First-principles data

[r2SCAN] ordered TiGe1.5Si0.5 (space group C2221): ⟨q_Bader⟩(Ti) = 1.27 e, ⟨q_Bader⟩(Ge) = -0.64 e, ⟨q_Bader⟩(Si) = -0.62 e